Computed values

- Ti2Ni2Cu2InGa (P-4m2): r2SCAN interband imaginary permittivity ε″ at 0.5 eV 19, interband imaginary permittivity ε″ at 0.75 eV 34, interband imaginary permittivity ε″ at 1 eV 44, interband imaginary permittivity ε″ at 1.25 eV 30, interband imaginary permittivity ε″ at 1.5 eV 19, interband imaginary permittivity ε″ at 2 eV 14
- monoclinic Mg₂Au₄Ga (C2/m): r2SCAN interband imaginary permittivity ε″ at 0.5 eV 69, interband imaginary permittivity ε″ at 0.75 eV 53, interband imaginary permittivity ε″ at 1 eV 36, interband imaginary permittivity ε″ at 1.25 eV 29, interband imaginary permittivity ε″ at 1.5 eV 29, interband imaginary permittivity ε″ at 2 eV 21
- tetragonal Ta₄Nb₃Zn (P4/mmm): r2SCAN interband imaginary permittivity ε″ at 3 eV 17, interband imaginary permittivity ε″ at 5 eV 16
- hexagonal SrPdBi (P6̄m2): r²SCAN+rVV10 interband imaginary permittivity ε″ at 3 eV 8.8, interband imaginary permittivity ε″ at 5 eV 5.6
- monoclinic Ba₅LaO₆ (C2/m): r2SCAN interband imaginary permittivity ε″ at 0.5 eV 6.1, interband imaginary permittivity ε″ at 0.75 eV 1.2, interband imaginary permittivity ε″ at 1 eV 0.44, interband imaginary permittivity ε″ at 1.25 eV 0.25, interband imaginary permittivity ε″ at 1.5 eV 0.19, interband imaginary permittivity ε″ at 2 eV 0.11
- orthorhombic YNiSn₄ (Cmmm): r2SCAN interband imaginary permittivity ε″ at 3 eV 17, interband imaginary permittivity ε″ at 5 eV 7.5
- NbNiRh (Amm2): r2SCAN interband imaginary permittivity ε″ at 0.5 eV 64, interband imaginary permittivity ε″ at 0.75 eV 56, interband imaginary permittivity ε″ at 1 eV 42, interband imaginary permittivity ε″ at 1.25 eV 34, interband imaginary permittivity ε″ at 1.5 eV 36, interband imaginary permittivity ε″ at 2 eV 32
- RhPdZn2 (P4/mmm): r2SCAN interband imaginary permittivity ε″ at 0.5 eV 15, interband imaginary permittivity ε″ at 0.75 eV 19, interband imaginary permittivity ε″ at 1 eV 21, interband imaginary permittivity ε″ at 1.25 eV 23, interband imaginary permittivity ε″ at 1.5 eV 22, interband imaginary permittivity ε″ at 2 eV 18